First-principles data

EuCd2P2 (P-3m1) by DFT (PBE) → conventional cell volume 116.7 Å³, number of atoms in the cell 5